Calculated properties

1. β-ThCl4, Y on the Th site: r2SCAN+rVV10 with HSE06 band edges (remark: further charges may be stable) (-/0) defect level above the top of the valence band 1.36 eV, (-/0) defect level below the bottom of the conduction band 3.96 eV
2. Y2Te2S [Pmmn]: r2SCAN+rVV10 volume 32.0 Å^3/atom
3. Zn2Pd2Sc [C2/m]: DFT-r2SCAN imaginary dielectric function ε_2 (interband only) at 0.5 eV 46, imaginary dielectric function ε_2 (interband only) at 0.75 eV 40, imaginary dielectric function ε_2 (interband only) at 1 eV 34, imaginary dielectric function ε_2 (interband only) at 1.25 eV 31, imaginary dielectric function ε_2 (interband only) at 1.5 eV 26, imaginary dielectric function ε_2 (interband only) at 2 eV 15
4. InZn2La2 [Cmmm]: DFT-r2SCAN free-carrier plasma frequency 3.61 eV, square root of the mean-square Fermi velocity 3.82 ×10⁵ m/s, ρ·λ 15.4 ×10⁻¹⁶ Ω m², ħω_p,min 3.08 eV, ħω_p (max) 4.25 eV, ρ × λ (best axis) 11.0 ×10⁻¹⁶ Ω m²
5. Hg3Cs2Ge2S8 [P-1], holes in the valence band: HSE06 with spin–orbit coupling absolute Seebeck coefficient S(T = 300 K) at doping level N = 1e+18 cm⁻³ 635 uV/K, absolute Seebeck coefficient S(T = 300 K) at doping level N = 1e+19 cm⁻³ 438 uV/K, absolute Seebeck coefficient S(T = 300 K) at doping level N = 1e+20 cm⁻³ 252 uV/K, absolute Seebeck coefficient S(T = 300 K) at doping level N = 1e+21 cm⁻³ 101 uV/K
6. ScV2MoC3H [R3m]: DFT-r2SCAN ΔE_f -0.51 eV per atom
7. In2CaSr2As4 [C2/m]: HSE06 with spin–orbit coupling intrinsic conductivity normalised by the scattering time τ along the axis of highest σ at 600 K 0.0085 ×10¹⁸ per Ω m s, intrinsic conductivity normalised by the scattering time τ along the axis of highest σ at 900 K 0.17 ×10¹⁸ per Ω m s, undoped conductivity-to-relaxation-time ratio in the second most conductive principal direction at 600 K 0.0065 ×10¹⁸ per Ω m s, undoped conductivity-to-relaxation-time ratio in the second most conductive principal direction at 900 K 0.12 ×10¹⁸ per Ω m s, undoped electrical conductivity over relaxation time along the third principal axis at 600 K 0.0021 ×10¹⁸ per Ω m s, undoped electrical conductivity over relaxation time along the third principal axis at 900 K 0.036 ×10¹⁸ per Ω m s
8. AlZnBO4 [I-4], at 12 GPa: DFT-r2SCAN minimum optical phonon frequency ω_min at the Γ point (imaginary modes negative) 200.9 1/cm, average high-frequency dielectric constant 2.972, polarization-averaged long-wavelength refractive index 1.724, birefringence n_∥ − n_⊥ relative to the optic axis -0.003
9. melilite-type Be2Sm2GeO7: DFT-r2SCAN average on-site IFC (Sm) 226 N/m, average on-site IFC (Be) 267 N/m, average on-site IFC (Ge) 623 N/m, average on-site IFC (O) 256 N/m
10. TiMnLiO4 [P3_121], element: Li: r2SCAN+U mean Li–host binding energy 3.98 eV, V_avg for 100% Li extraction 3.98 V, Li-induced volumetric strain with respect to the empty framework 6.8 %, decomposition energy after full lithium extraction (negative if stable) 158 meV atom⁻¹, max. strain at 100% Li removal 2.6 %
11. FePbIn2Cl6 [R-3]: AM05 electronic density of states near the Fermi level (within about 0.2 eV) 0.758 states/eV per atom, spin polarization near the Fermi level -100 %, largest on-site spin moment 3.460 Bohr magnetons
12. HfTi3Si2Ge2 [Pm], +1.5% uniaxial strain along [001]: DFT-r2SCAN cell length a 5.092 Å, unit-cell edge length b 3.695 Å, c-axis length 6.817 Å, theoretical density 6.778 g/cm3, average nearest-neighbor distance ⟨d_NN⟩ 2.545 Å, shortest center-to-vertex distance in the Si coordination polyhedron 2.400 Å
13. Ga2CoTi2 [I4_1/amd]: DFT-r2SCAN imaginary dielectric function ε_2 (interband only) at 3 eV 19, imaginary dielectric function ε_2 (interband only) at 5 eV 8.9
14. W(110)/tetragonal zirconia-type ZrO2(101) stack: r2SCAN+rVV10 (remark: this method failed a lab check: a work of adhesion's change between two substrates) work of separation W_sep 1.79 J/m^2, effective work of adhesion min(W_sep, 2γ_metal) 1.79 J/m^2, Young contact angle θ_Y 123 degrees
15. Mn3CdSb4O14 [P3_121]: r2SCAN+U volume 12.1 Å^3/atom
16. Fe7GaAl4 [P-3m1], (10-10) surface, 7.0 Å film: DFT-PBEsol (remark: doubtful: the cells may differ in a second way, such as a distortion that only some of them made, so their differences needn't come from the stated change) WF 4.42 eV
17. Co2Nd2SiC [Immm]: DFT-r2SCAN net magnetic moment excluding 4f moments 0.00 μB per formula unit
18. PtFe4 [I4/m], S as a dilute alloying solute: DFT-r2SCAN (remark: it replaces Fe) enthalpy of solution at saturation 1.84 eV, volume difference relative to the pure host 3.2 Å³ per solute atom
19. YRhBC [P4/nmm]: DFT-r2SCAN (ρλ)_max (worst transport axis) 21.6 ×10⁻¹⁶ Ω m²
20. AuCuTi2 [P4mm]: DFT-r2SCAN spectral reflectance R(λ) at 450 nm 47 %, spectral reflectance R(λ) at 550 nm 62 %, spectral reflectance R(λ) at 633 nm 60 %, spectral reflectance R(λ) at 650 nm 59 %
21. YCe2Tl3S6 [C2/m]: r2SCAN+rVV10 ΔE_hull 3 meV atom⁻¹, cohesive energy 4.91 eV per atom, theoretical density 5.95 g/cm3, E_form (SOC) -1.653 eV per atom
22. ZrGeTe [P4/nmm], holes in the valence band: r2SCAN with spin–orbit coupling (remark: The undoped crystal's own electrons and holes change the coefficient by 10 μV/K or more up to 10²¹ per cm³ at 300 K, up to 10²¹ at 600 K and up to 10²¹ at 900 K, and the second set's often at heavier doping and lower temperature too. Those values, of which some even have their sign reversed, hang on the overlap, and on giving electrons and holes the same relaxation time. r2SCAN can close a real gap. HSE06 gives these bands no gap) absolute Seebeck coefficient S(T = 600 K) at doping level N = 1e+21 cm⁻³ -1 uV/K
23. BiHgSrNa [F-43m], temperature: 300, bands: hse06, carriers: holes, doping: 19: strained cells' stresses (r2SCAN+rVV10) P-wave modulus M as provided to AMSET 54 GPa
24. Zn3Pd2Hf [P6/mmm]: DFT-r2SCAN hyperbolic window width 0.00 eV, average interband ε₂ between 800 and 2500 nm 34
25. CrCm2O6 [C2/c]: DFT-r2SCAN largest magnetic moment from the spin density integrated over an atomic sphere 6.35 Bohr magnetons, min E(other magnetic orders) − min E(altermagnetic orders) -8.4 meV per magnetic atom
26. SrFe3P3O12 (110) surface [Imma], terminated by half a layer of Fe, with O beneath, from the bulk band edges: r2SCAN+U surface electron affinity 4.66 eV
27. a-Si–Zn–Y–Na–O (22.6 at.% Si, 8.8 at.% Zn, 4.2 at.% Y, 2.7 at.% Na and 61.7 at.% O): r2SCAN+rVV10 (remark: a learned potential made the glass) mass per unit volume 3.18 g/cm3
28. LiRb2PO4 [Cmc2_1]: DFT-r2SCAN (remark: without LO-TO splitting) highest Γ-point phonon frequency 1067 1/cm
29. Ag2Ca [Imma], (010) biaxial strain, ε_∥ = +3%, ε_⊥ = 0: DFT-PBEsol minimum optical phonon frequency ω_min at the Γ point (imaginary modes negative) 56.52 1/cm
30. 3R-InSe: HSE06 with spin-orbit coupling calculated E_g 1.12 eV [experimental value: band gap = 1.29 eV (γ)]
31. Ag3SbSe2S2 [C2]: r2SCAN+rVV10 and r2SCAN directionally averaged high-frequency permittivity 9.81
32. LaCuZn11 [C2/m]: DFT-r2SCAN unscreened Drude plasma energy 5.31 eV, minimum unscreened plasma energy over polarizations 4.46 eV, lowest plasmon frequency 12.36 eV, plasmonic figure of merit −ε′/ε″ at 633 nm 0.31, solar absorptivity of the opaque material 29 %, visible transmittance T_vis at a film thickness of 10 nm 12 %